First-principles data

We ran r²SCAN+U on F$_{6}$FrNiTl (Imma, no. 74) and found that its volume is 17.8 Å³/atom.
When O$_{4}$SiSr$_{2}$ (P2$_{1}$/m, no. 11) is calculated with DFT-r2SCAN, the calculated smallest direct gap is 5.280 eV.
When the (010) surface of MgNiSi (Pnma) (9.9 Å film) is calculated with DFT-PBEsol, the surface energy is 1.56 J/m2.
When a F atom occupying a Te lattice site (F$_{Te}$) in Bi$_{2}$S$_{2}$Te (R3m, no. 160) is calculated with r²SCAN+rVV10 with HSE06 band edges, the transition level above valence band (+1/0) is 1.15 eV and the transition level below conduction band (+1/0) is 0.00 eV.
When Cu$_{12}$S$_{13}$Sb$_{4}$ (I$\bar{4}$3m, no. 217) is calculated with vdW-DF3-opt2, the magnetic moment is 0.00 μB/atom.
When Zn4Ga (R-3m) is calculated with DFT-r2SCAN, the electrons per atom (filled shells, Zn 3d) is 10, the band centre from the Fermi level (filled shells, Zn 3d) is -7.86 eV, the electrons per atom (filled shells, Ga 4s) is 1.4, the band centre from the Fermi level (filled shells, Ga 4s) is -6.07 eV, the electrons per atom (filled shells, Ga 4p) is 2.6 and the band centre from the Fermi level (filled shells, Ga 4p) is -4.50 eV.
When CrFeRu$_{2}$ (P4/mmm, no. 123) is calculated with DFT-r2SCAN, the volume is 13.0 Å³/atom.
We ran WC on a (100)-oriented slab of BeCN$_{2}$ (about 9 Å thick (on the ordered crystal's own axes), with Si for the outermost C) and found that its ionization potential is 4.92 eV.
We ran DFT-r2SCAN on B$_{2}$Pd$_{7}$Sr$_{3}$ (R$\bar{3}$m, no. 166) and found that its reflectance (450 nm) is 48 %, its reflectance (550 nm) is 50 %, its reflectance (633 nm) is 52 % and its reflectance (650 nm) is 52 %.
We ran DFT-r2SCAN on Rb3Np(PO4)2 (C2/m) and found that its site moments (Np) is 3.46 μB.
We ran r²SCAN+rVV10 on AgTbTe$_{2}$ (P$\bar{4}$2$_{1}$m, no. 113) (remark: 4f levels left out) and found that its energy above hull is 0.0 meV/atom, its density is 7.39 g/cm³ and its formation energy with spin-orbit coupling is -1.070 eV/atom.
We ran DFT-r2SCAN on B$_{4}$Ir$_{4}$La (P4$_{2}$/n, no. 86) (remark: metallic, and in good metals electrons carry most of the heat) and found that its bulk over shear modulus is 2.63, its longitudinal sound speed is 5.22 km/s, its transverse sound speed is 2.62 km/s, its mean sound speed is 2.94 km/s, its Debye temperature is 371 K and its minimum lattice thermal conductivity is 1.0 W/(m K).
We ran DFT-r2SCAN on AsCuSn (P3m1, no. 156) and found that its states at the Fermi level is 0.23 per eV per atom.
When the Pb(111)/ZnO(10$\bar{1}$0) interface is calculated with r²SCAN+rVV10 (remark: this method failed a lab check: a work of adhesion's change between two substrates), the work of separation is 0.80 J/m², the work of adhesion (at most twice the metal's surface energy) is 0.80 J/m² and the contact angle is 44 degrees.
When CaNPd (P4/mmm, no. 123) is calculated with DFT-PBEsol, the formation energy is -0.62 eV/atom.
When H$_{2}$KO$_{3}$PS (Cm, no. 8) (at 300 K) is calculated with DFT-r2SCAN, the lattice thermal conductivity (a) is 1.4 W/(m K), the lattice thermal conductivity (b) is 1.8 W/(m K) and the lattice thermal conductivity (c) is 0.94 W/(m K).